Calculated properties

Formula; Symmetry; System; Method; Remark; Result; experiment
ScSnSbS5; P63mc; -; r2SCAN+rVV10; -; net magnetic moment μ 0.00 Bohr magnetons per atom; -
Sr2Ni4Ga3; Cmce, No. 64; -; r2SCAN; -; volume per atom 16.9 Å³/atom; -
TiO2(001) (anatase structure)–Ni(001) interface; -; -; r2SCAN+rVV10; this method failed a lab check: a work of adhesion's change between two substrates; "reversible work per unit area to separate the interface into two free surfaces 1.86 J m-2; effective work of adhesion min(W_sep, 2γ_metal) 1.86 J m-2; contact angle 111 degrees"; Ni on TiO2: work of adhesion = 1.76 J/m² (liquid metal, sessile drop)
La3Bi2Te; Immm, No. 71; H_i^{×}, 30 atoms per supercell, pure elements as reference; PBEsol; -; E_f 0.07 eV; -